Simulation summary

* Ni12Pt2Ge7 in P-6: HSE06 computed band gap E_g 0.00 eV
* monoclinic Ag2 Hg2 In1 O12 V3 in Cc, No. 9: r2SCAN computed band gap E_g 1.80 eV